## a-Al₃NO₃, europium at the aluminum position
HSE06 hybrid DFT results
remark: this method missed its lab check in oxides; a learned potential made the glass; only 3 of 6 sites gave a value
standard deviation over sites of the vertical charge transition level above the VBM, charge +1 to 0: 0.75 eV

## a-SiO₂, carbon at an interstitial site
HSE06 hybrid DFT results
remark: this method missed its lab check; a learned potential made the glass; HSE06 spreads holes too much in silica
standard deviation over sites of the vertical charge transition level above the VBM, charge +2 to +1: 0.20 eV
standard deviation over sites of the vertical charge transition level above the VBM, charge +1 to 0: 0.74 eV
standard deviation over sites of the vertical charge transition level above the VBM, charge 0 to +1: 0.13 eV
standard deviation over sites of the vertical charge transition level above the VBM, charge 0 to -1: 0.11 eV
standard deviation over sites of the vertical charge transition level above the VBM, charge -1 to 0: 0.77 eV
standard deviation over sites of the vertical charge transition level above the VBM, charge -2 to -1: 0.50 eV

## a-HfO₂, vacancy on the oxygen site
HSE06 hybrid DFT results
remark: this method missed its lab check; a learned potential made the glass; only 3 of 12 sites gave a value
standard deviation over sites of the vertical charge transition level above the VBM, charge +2 to +1: 0.12 eV

## a-La₂Hf₂O₇, fluorine at an interstitial site
HSE06 hybrid DFT results
remark: this method missed its lab check; a learned potential made the glass
standard deviation over sites of the vertical charge transition level above the VBM, charge 0 to -1: 0.15 eV

## a-Si₄N₂O₅, gallium at the silicon position
HSE06 hybrid DFT results
remark: this method missed its lab check in oxides; a learned potential made the glass; HSE06 spreads holes too much in silica; only 3 of 6 sites gave a value
standard deviation over sites of the vertical charge transition level above the VBM, charge -2 to -1: 0.09 eV

## amorphous ZrSiO4, Fe on Si's site
HSE06 hybrid DFT results
remark: this method missed its lab check; a learned potential made the glass; only 3 of 6 sites gave a value
standard deviation over sites of the vertical charge transition level above the VBM, charge +1 to 0: 0.97 eV

## a-Al₂HfO₅, vanadium at the hafnium position
HSE06 hybrid DFT results
remark: this method missed its lab check; a learned potential made the glass
standard deviation over sites of the vertical charge transition level above the VBM, charge +1 to 0: 0.70 eV
standard deviation over sites of the vertical charge transition level above the VBM, charge 0 to +1: 0.16 eV
standard deviation over sites of the vertical charge transition level above the VBM, charge 0 to -1: 0.52 eV
standard deviation over sites of the vertical charge transition level above the VBM, charge -1 to 0: 0.19 eV
standard deviation over sites of the vertical charge transition level above the VBM, charge -2 to -1: 0.24 eV

## a-Al₂O₃, lanthanum at the aluminum position
HSE06 hybrid DFT results
remark: this method missed its lab check; a learned potential made the glass; only 3 of 6 sites gave a value
standard deviation over sites of the vertical charge transition level above the VBM, charge +1 to 0: 0.34 eV
standard deviation over sites of the vertical charge transition level above the VBM, charge -1 to 0: 0.70 eV

## a-HfSiO₄, manganese at the silicon position
HSE06 hybrid DFT results
remark: this method missed its lab check; a learned potential made the glass; often inside a band
standard deviation over sites of the vertical charge transition level above the VBM, charge 0 to +1: 0.25 eV

## a-Ta₂O₅, arsenic at the tantalum position
HSE06 hybrid DFT results
remark: this method missed its lab check; a learned potential made the glass
standard deviation over sites of the vertical charge transition level above the VBM, charge +1 to 0: 0.23 eV
standard deviation over sites of the vertical charge transition level above the VBM, charge -1 to 0: 0.54 eV
standard deviation over sites of the vertical charge transition level above the VBM, charge -1 to -2: 0.41 eV
standard deviation over sites of the vertical charge transition level above the VBM, charge -2 to -1: 0.36 eV

## a-In₂O₃, antimony at the indium position
HSE06 hybrid DFT results
remark: this method missed its lab check; a learned potential made the glass
standard deviation over sites of the vertical charge transition level above the VBM, charge 0 to +1: 0.26 eV

## amorphous Zr2Al2O7, interstitial C
HSE06 hybrid DFT results
remark: this method missed its lab check; a learned potential made the glass
standard deviation over sites of the vertical charge transition level above the VBM, charge +3 to +4: 0.54 eV
standard deviation over sites of the vertical charge transition level above the VBM, charge +1 to +2: 0.50 eV
standard deviation over sites of the vertical charge transition level above the VBM, charge +1 to 0: 0.34 eV
standard deviation over sites of the vertical charge transition level above the VBM, charge 0 to +1: 0.33 eV
standard deviation over sites of the vertical charge transition level above the VBM, charge -1 to 0: 0.47 eV
standard deviation over sites of the vertical charge transition level above the VBM, charge -1 to -2: 0.47 eV

## a-ZnSnO₃, interstitial oxygen
HSE06 hybrid DFT results
remark: this method missed its lab check; a learned potential made the glass
standard deviation over sites of the vertical charge transition level above the VBM, charge -2 to -1: 0.11 eV

## a-GeO₂, antimony at the germanium position
HSE06 hybrid DFT results
remark: this method missed its lab check; a learned potential made the glass
standard deviation over sites of the vertical charge transition level above the VBM, charge +1 to 0: 0.18 eV
standard deviation over sites of the vertical charge transition level above the VBM, charge 0 to +1: 0.34 eV
standard deviation over sites of the vertical charge transition level above the VBM, charge 0 to -1: 0.13 eV
standard deviation over sites of the vertical charge transition level above the VBM, charge -1 to 0: 0.43 eV

## a-Na₂Si₂O₅, cerium at the silicon position
HSE06 hybrid DFT results
remark: this method missed its lab check; a learned potential made the glass; HSE06 spreads holes too much in silica
standard deviation over sites of the vertical charge transition level above the VBM, charge 0 to -1: 0.59 eV
standard deviation over sites of the vertical charge transition level above the VBM, charge -1 to 0: 0.57 eV

## a-Y₂O₃, vacancy on the yttrium site
HSE06 hybrid DFT results
remark: this method missed its lab check; a learned potential made the glass
standard deviation over sites of the vertical charge transition level above the VBM, charge -2 to -3: 0.65 eV
standard deviation over sites of the vertical charge transition level above the VBM, charge -3 to -2: 0.05 eV